ZnGaAlSe4 in I-4, at 600 K by r²SCAN => κL 4.3 W/(m·K), κL (isotopically pure) 4.4 W/(m·K), polycrystalline lattice thermal conductivity (100 nm grain size) 2.7 W/(m·K), phonon thermal diffusivity 2.6 mm²/s, constant-volume volumetric heat capacity ρc_v 1.69 MJ/(m³ K), heat-capacity-weighted anharmonic phonon linewidth as a percentage of frequency 1.9
Mg2 Ni1 O3 in Immm, -1% uniaxial strain along [100] by GGA-PBEsol => magnetization M 0.00 Bohr magnetons per atom
Ca3NiZn3 in C2/m by r²SCAN => number of 3d electrons per nickel atom in filled states 9.2, occupied Ni 3d band center relative to the Fermi level -1.55 eV, number of 3d electrons per zinc atom in filled states 10, occupied Zn 3d band center relative to the Fermi level -7.31 eV
Mn1 Pd2 V1 in P4/mmm by r²SCAN => unscreened intraband plasma energy 4.16 eV, unscreened plasma energy (minimum over polarisation directions) 4.05 eV, lowest plasmon energy 10.14 eV, fraction of incident sunlight absorbed by an opaque specimen 42 %, VLT (10 nm film) 13 %, hyperbolic spectral bandwidth Δ(ħω) 0.00 eV
Ca1 La1 Ni1 Pd1 in Amm2 by r²SCAN => principal EFG component Vzz at the Ca site -0.55 ×10²¹ V/m², EFG asymmetry (Ca) 0.15, unsigned quadrupole coupling constant (QCC) of Ca 0.542 MHz, highest nuclear quadrupole resonance frequency of calcium 0.116 MHz, principal EFG component Vzz at the La site -2.04 ×10²¹ V/m², EFG asymmetry (La) 0.32
Ba1 Mg1 S2 in Pnma by r2SCAN and r2SCAN+rVV10 => ωLO,max 436 cm⁻¹
amorphous Si71Ba29 oxide by r2SCAN+rVV10 (remark: a learned potential made the glass) => density 3.46 g/cm³
Ba2 Sn1 in Pnma by r2SCAN + spin-orbit coupling (remark: The undoped crystal's own electrons and holes change the coefficient by 10 μV/K or more up to 10¹⁹ per cm³ at 600 K and up to 10²⁰ at 900 K, and the second set's often at heavier doping and lower temperature too. Those values, of which some even have their sign reversed, hang on the gap, and on giving electrons and holes the same relaxation time. r2SCAN usually makes a gap too narrow. HSE06 gives these bands a gap of 0.38 eV) => S_undoped(300 K) with DOS scattering -205 μV K⁻¹, S_undoped(600 K) with DOS scattering -127 μV K⁻¹, S_undoped(900 K) with DOS scattering -112 μV K⁻¹